DFT results

| crystal | space group | functional | remark | result |
|---|---|---|---|---|
| Ti-Pd compound TiPd3 | No. 139 | PBEsol | - | unit cell volume (8 atoms) 116.2 Å³; volume per atom 14.53 Å³ |
| potassium mercury chloride (KHgCl3) | No. 221 | HSE12s | - | unit cell volume 146.4 Å³; number of atoms in the cell 5; volume per atom 29.29 Å³ |
| Y4BBr5 | No. 12 | r²SCAN+rVV10 | - | unit cell volume (20 atoms) 535.0 Å³ |
| Sc-Ta-Pd-Sn compound ScTaPd2Sn2 | No. 122 | r²SCAN | - | unit cell volume (24 atoms) 492.5 Å³; volume per atom 20.52 Å³ |
| zirconium nickel telluride (Zr6NiTe2) | No. 189 | r²SCAN | - | unit cell volume 191.2 Å³; number of atoms in the cell 9 |
| WMoS3Se | No. 156 | SevenNet-l3i5+D3(BJ) (machine-learned potential) | - | unit cell volume 107.8 Å³; number of formula units Z 1 |
| bismuth vanadium sulfide (BiVS4) | No. 187 | LDA | doubtful | unit cell volume 113.7 Å³; number of formula units Z 1 |
| thallium barium lead telluride (Tl2BaPb2Te4) | No. 12 | PET-OMat-S (machine-learned potential) | - | unit cell volume 707.3 Å³; number of atoms in the cell 18 |
| LiPd2Be15 | P-6m2 | r²SCAN | - | unit cell volume 163.6 Å³; number of atoms in the cell 18; volume per atom 9.090 Å³ |
| Ti2Pd5Cu | I4/mmm | GAM | - | unit cell volume 245.8 Å³; number of formula units Z 2; volume per atom 15.36 Å³ |
| hafnium titanium oxide (HfTi3O8) | No. 12 | PET-OMat-S+D3(BJ) (machine-learned potential) | - | unit cell volume 263.9 Å³; number of formula units Z 2 |
| GeSi3 | No. 59 | HSE06 | - | unit cell volume 165.8 Å³; number of atoms in the cell 8; volume per atom 20.73 Å³ |
| MgZrSb2 | R-3m | LDA | - | unit cell volume (hexagonal axes) 293.6 Å³; number of formula units Z 3 |
| cesium copper selenide (CsCu2Se3) | No. 63 | r²SCAN+rVV10 | - | unit cell volume (24 atoms) 623.0 Å³; volume per atom 25.96 Å³ |
| barium strontium mercury oxide (BaSrHg2O4) | No. 166 | HSE06 | - | unit cell volume (hexagonal axes) 530.4 Å³; number of formula units Z 3 |
| SnSiO4 | No. 4 | MACE-MPA-0 (machine-learned potential) | - | unit cell volume 442.3 Å³; number of formula units Z 4 |